DFT results

r2SCAN meta-GGA run on KHf2(PO4)3 (R-3c) finished: mean phonon frequency (K) = 104 cm-1, mean phonon frequency (Hf) = 165 cm-1, mean phonon frequency (P) = 663 cm-1, mean phonon frequency (O) = 504 cm-1
r2SCAN meta-GGA run on BaLa2(Te3O8)(TeO3)2 (C2/c) finished: bulk modulus = 49 GPa
r2SCAN meta-GGA run on BiIn2TeO8 (Cmmm) finished: quadrupole coupling size (In) = 122 MHz, highest NQR line (In) = 20.3 MHz, field gradient Vzz (Te) = 3.01 ×10²¹ V/m², field gradient's asymmetry (Te) = 0.04
HSE06 hybrid DFT run on ZrRuSi (Cc), neutral Si vacancy (VSi) (next to 3 Ru and 6 Zr), cell size N_atoms = 36 finished: density of states within about 0.4 eV of the Fermi level = 0.360 states/eV per atom
HSE06 hybrid DFT run on CaTi5O11 (Pnma), mobile holes (h⁺) (remark: The holes are so heavy that they may hop rather than move in bands, which the calculation assumes) finished: Seebeck coefficient at 900 K (doping 1e+18 per cm³) = 815 μV/K, Seebeck coefficient at 900 K (doping 1e+19 per cm³) = 617 μV/K, Seebeck coefficient at 900 K (doping 1e+20 per cm³) = 418 μV/K, Seebeck coefficient at 900 K (doping 1e+21 per cm³) = 218 μV/K
HSE06 hybrid DFT run on Ca2PtTiO6 (P21/c) finished: calculated band gap = 2.7 eV
r2SCAN meta-GGA run on Sc11Nb3O24 (P1) finished: shear modulus = 81.3 GPa, Young's modulus = 212 GPa, Poisson ratio = 0.31, density = 4.45 g/cm³, hydrostatic bulk modulus = 182 GPa, universal anisotropy index = 0.65
PET-OMat-S (machine-learned potential) run on Cs2AuGaH6 (Cm) (remark: doubtful: it relaxed to a cell whose proportions differ from the given one's by over 8%) finished: lowest optical phonon at the zone centre (negative if imaginary) = 29.70 cm⁻¹
r2SCAN meta-GGA run on KTlHg2F8 (P2/m) finished: electron density of states mass = 0.62 m_e, effective density of conduction states at 300 K = 1.2e+19 per cm³, distance to the next conduction band = 2.50 eV, hole mass = 7.8 m_e, hole density of states mass = 9.5 m_e, effective density of valence states at 300 K = 7.4e+20 per cm³
HSE06 hybrid DFT run on RaTe (Fm-3m) finished: complexity factor of the holes in HSE06 = 2.4, hole mass in HSE06, in the lightest direction = 0.59 mₑ, hole mass in HSE06, in the heaviest direction = 0.59 mₑ, least vertical distance from the holes' band to the next, near its edge, in HSE06 = 0.00 eV, assured complexity factor of the holes in HSE06 = 2.4, assured density-of-states mass of the holes in HSE06 = 1.06 mₑ
DFT (PBEsol) run on Ba4As2O (I4mm) finished: volume = 32 Å³ per atom
r2SCAN+rVV10 run on CaAgSn2Te4 (P2/m) finished: interband ε2 (3 eV) = 22, interband ε2 (5 eV) = 6.4